In2Ni8CoLa (P4/mbm, No. 127)
functional: DFT (PBE)
remark: another spin order may be lower
total magnetic moment: 3.42 μB per formula unit

SnZn4KAs2 (P-6m2, No. 187)
functional: DFT (PBEsol)
magnetic moment per formula unit: 0.00 μB

InCdAgS3 (Cc, No. 9)
functional: r²SCAN+rVV10
total magnetic moment: 0.00 μB/formula unit

VCsF4 (P2/c, No. 13)
functional: r²SCAN+U
magnetic moment: 0.00 μB/formula unit

Ba2WRe2O12 (P21)
functional: DFT (r2SCAN)
net magnetic moment: 0.00 μB per formula unit

MnGeS4 (C2/m, No. 12)
functional: hybrid DFT (HSE06)
remark: other calculations of this phase find no net moment
total spin moment per formula unit: 3.00 μB

EuKGeS4 (P2_1, No. 4)
functional: BEEF-vdW
total spin moment: 6.00 μB per formula unit

Pd3Co4 (I4/mmm, No. 139)
functional: DFT (r2SCAN)
total magnetic moment: 8.67 μB per formula unit

AlNiCo2 (I-4m2, No. 119)
functional: DFT-LDA
total magnetic moment per formula unit: 2.42 μB

Ir2TbSi2 (I4/mmm, No. 139)
functional: DFT (r2SCAN)
remark: other calculations of this phase find no net moment
magnetic moment: 6.19 μB per formula unit

Rh4Ga2O9 (P-3c1, No. 165)
functional: hybrid DFT (HSE06)
total spin moment: 0.00 μB per formula unit

Mn2SrTe3 (P-3m1, No. 164)
functional: DFT (r2SCAN)
remark: not the ground state
net magnetic moment: 10.00 μB per formula unit

AlBe2F7 (R-3, No. 148)
functional: DFT (r2SCAN)
net moment: 0.00 μB/formula unit

yavapaiite-type BaGeP2O8 (C2/m, No. 12)
functional: hybrid DFT (HSE06)
magnetic moment per formula unit: 0.00 μB

HfAs2O7 (R-3)
functional: hybrid DFT (HSE06)
total spin moment: 0.00 μB per formula unit

Cs2IBr (Pmma, No. 51)
functional: r²SCAN+rVV10
total spin moment per formula unit: 0.00 μB